Computed values

crystal	symmetry	case	theory	remark	formation energy with Fermi level in mid gap [eV]
triclinic Bi6Ti3TeO18	No. 1	Sn substitutional on Bi, at (0, 0, 0) on Wyckoff site 1a, growth optimized to form this defect	r²SCAN with HSE06 band edges	-	1.85
rhombohedral ScInS2	No. 166	Ni substitutional on Sc, growth conditions giving the lowest defect formation energy	r²SCAN with HSE06 band edges	further charges may be stable	1.47
rhombohedral ordered Sn0.5Ge0.5Te	No. 160	Te-site vacancy, at (0, 0, 0.78) on Wyckoff site 3a, growth optimized to form this defect	r²SCAN+rVV10 with HSE06 band edges	further charges may be stable	1.89
hexagonal LiBaAs	No. 187	La substitutional on Ba, growth conditions giving the lowest defect formation energy	r²SCAN+rVV10 with HSE06 band edges	-	0.02
cubic hafnium pyrovanadate	No. 205	native Hf interstitial, growth conditions giving the lowest defect formation energy	r²SCAN with HSE06 band edges	further charges may be stable	0.62
orthorhombic hafnium trisulfide	No. 63	F substitutional on S, Wyckoff position 4c at (0, 0.72, 0.25), growth conditions giving the defect its lowest formation energy	r²SCAN+rVV10 with HSE06 band edges	-	1.31
rhombohedral ZnInPS	No. 160	Er substitutional on In, growth conditions giving the lowest defect formation energy	r²SCAN with HSE06 band edges	-	1.54
monoclinic Ba2GeP2	No. 14	interstitial H atom, growth conditions giving the lowest defect formation energy	r²SCAN+rVV10 with HSE06 band edges	further charges may be stable	1.11
tetragonal erbium pyrogermanate	-	Mg substitutional on Er, growth conditions giving the lowest defect formation energy	r²SCAN with HSE06 band edges	-	0.77
defect chalcopyrite HgAl2Se4	-	native Al interstitial, growth conditions giving the lowest defect formation energy	r²SCAN with HSE06 band edges	further charges may be stable	0.69
orthorhombic distrontium silicide	-	Li substitutional on Sr, Wyckoff position 4c at (0.15, 0.25, 0.58), growth conditions giving the defect its lowest formation energy	r²SCAN with HSE06 band edges	-	0.65
marcasite iron ditelluride	-	Br substitutional on Te, growth conditions giving the lowest defect formation energy	r²SCAN with HSE06 band edges	-	1.73
monoclinic ordered AgAlTe1.5S0.5	No. 5	Ag-site vacancy, growth conditions giving the lowest defect formation energy	r²SCAN+rVV10 with HSE06 band edges	-	-0.06
indium(III) phosphide	-	Ba substitutional on In, growth conditions giving the lowest defect formation energy	r²SCAN+rVV10 with HSE06 band edges	-	2.98
triclinic C6H3N2SBr	No. 2	O substitutional on N, Wyckoff position 2i (0.31, 0.73, 0.94), chemical potentials set by the decomposition products	r²SCAN+rVV10 with HSE06 band edges	further charges may be stable	1.32
triclinic strontium germanate	No. 2	native Ge interstitial, growth conditions giving the lowest defect formation energy	r²SCAN with HSE06 band edges	further charges may be stable	1.85
Sr2CaWO6	I4/m	O vacancy, site 4e at 0 0 0.27, in the growth that favours it most	r²SCAN with HSE06 band edges	further charges may be stable; The perfect crystal gains by a distortion that a defect or a carrier set off in another calculation, so it is probably unstable at 0 K, and these numbers are for the undistorted form	-1.44
BiSb3Te6	R-3m	Bi vacancy, in the growth that favours it most	r²SCAN+rVV10 with HSE06 band edges	-	0.10
Ca2AuSb	Fm-3m	O on Sb's site, in the growth that favours it most	r²SCAN+rVV10 with HSE06 band edges	-	2.49
Ti2RhIrAs2	Pm	C on As's site, site 1b at 0.12 0.5 0.88, in the growth that favours it most	r²SCAN with HSE06 band edges	further charges may be stable	4.23
orthorhombic Te2SO7	No. 31	Cl substitutional on O, Wyckoff position 4b at (0.24, 0.91, 0.87), most favourable chemical potential limit for the defect	r²SCAN+rVV10 with HSE06 band edges	-	1.41
LaYTe3	Cmcm	Mg on Y's site, in the growth that favours it most	r²SCAN+rVV10 with HSE06 band edges	-	0.38
monoclinic Ca2Ge3O8	No. 12	N substitutional on O, most favourable growth environment for this defect, position 4i, (x, y, z) = (0.1, 0, 0.4)	r²SCAN with HSE06 band edges	further charges may be stable	2.72
tetragonal LiCa2C3H	No. 127	Ca-site vacancy, growth conditions giving the lowest defect formation energy	r²SCAN with HSE06 band edges	further charges may be stable	1.03